Simulation summary

BiCl₆Tl₃ (space group #84) by r²SCAN + SOC → hole-band spin splitting 0.00 meV, valence-band spin-splitting strength αv 0.00 eV Å, spin splitting of the conduction band 0.00 meV, k-linear conduction-band spin-splitting coefficient 0.00 eV Å
B₈CaHfNb₂ (space group #71) by r²SCAN → volume 9.9 Å3/atom
MnO₆Ta₂ (space group #162) by HSE → largest magnitude of the magnetisation integrated over one Mn-centred atomic sphere 4.36 μB
La5CoIn (space group P4/mmm) by r²SCAN → maximum spin moment within an atomic sphere 1.27 μB
Han purple (BaCuO₆Si₂) (space group #139) by r²SCAN → splitting between the top valence band and the next same-spin band 0.79 eV
Sn6NbOF15 (space group Cc) by r²SCAN → avg. Bader charge (Sn) 1.62 e, avg. Bader charge (Nb) 3.02 e, avg. Bader charge (O) -1.11 e, avg. Bader charge (F) -0.78 e
As₂FeO (space group #26) by r²SCAN+rVV10 → energy above the convex hull 327 meV/atom, atomisation energy per atom 3.91 eV atom⁻¹, ρ 4.83 g/cm³
AgAu₂Pt (space group #8) by r²SCAN → Fermi-level DOS projected onto Pt 5d orbitals (per eV per Pt atom) 0.50, Fermi-level DOS projected onto Ag 4d orbitals (per eV per Ag atom) 0.047, Fermi-level DOS projected onto Au 5d orbitals (per eV per Au atom) 0.12
LaAl(CN2)3 (space group R3c) by r²SCAN → net magnetization 0.00 μ_B/atom
Al₃Cu₂NiY₂Zr (space group #38) by r²SCAN → elastic stiffness C44 52.4 GPa, elastic stiffness C55 63.4 GPa, elastic stiffness C66 80.3 GPa
Ca₄CeN₈Np₃ (space group #166) by r²SCAN → on-site magnetic moment m_Ce 0.28 μB, on-site magnetic moment m_Np 2.60 μB
CaPdGa2Pb (space group I4mm) by optB88-vdW → density of states within about 0.2 eV of the Fermi energy 0.384 states/eV per atom
O₅S₂Tb₂Ti₂ (space group #139) by r²SCAN with HSE06 band edges → Fermi-level limit for hole doping measured upward from the top of the valence band 0.37 eV, n-type pinning energy below the conduction band minimum -0.81 eV
CaFe2O4-type CaO₄V₂ by r²SCAN+rVV10 → formation enthalpy -2.93 eV atom⁻¹
Cl₆CoMnTl₂ (space group #2) by r²SCAN+U → net magnetization 0.096 T
Sc8Fe3RuPd4 (space group I4/mmm), -0.5% uniaxial strain along [001] by GGA-PBEsol → volume 16.0 Å3/atom